Simulation summary

Rb2Po2O5 (space group Pba2); HSE06 with spin-orbit coupling; HSE06 band gap including spin-orbit coupling: 1.66 eV; HSE06 spin splitting at the valence band maximum: 449 meV; αR (VBM, HSE06): 2.53 eV Å; single-axis spin fraction at the valence band edge in HSE06: 69 %; HSE06 overall share of valence-band-edge spins along a single axis: 69 %; conduction-band-edge spin splitting calculated with HSE06: 335 meV
BiTlO2 (space group P2, monoclinic); HSE06 with spin-orbit coupling; HSE06 band gap including spin-orbit coupling: 2.13 eV; HSE06 spin splitting at the valence band maximum: 6 meV; αR (VBM, HSE06): 0.08 eV Å; single-axis spin fraction at the valence band edge in HSE06: 96 %; HSE06 overall share of valence-band-edge spins along a single axis: 96 %; conduction-band-edge spin splitting calculated with HSE06: 472 meV
PbFCl-type SrIF; HSE06 with spin-orbit coupling; HSE06 band gap including spin-orbit coupling: 5.12 eV; HSE06 spin splitting at the valence band maximum: 0.000 meV; αR (VBM, HSE06): 0.00 eV Å; conduction-band-edge spin splitting calculated with HSE06: 0.000 meV; Rashba parameter at the conduction band minimum (HSE06): 0.00 eV Å; valley splitting at the valence band maximum (HSE06): 0.000 meV
Tl3NaTe4 (space group I422, tetragonal); HSE06 with spin-orbit coupling; HSE06 band gap including spin-orbit coupling: 0.60 eV; HSE06 spin splitting at the valence band maximum: 6 meV; conduction-band-edge spin splitting calculated with HSE06: 94 meV; valley splitting at the valence band maximum (HSE06): 6 meV; direct–fundamental bandgap difference ΔEg in HSE06 with SOC: 0.13 eV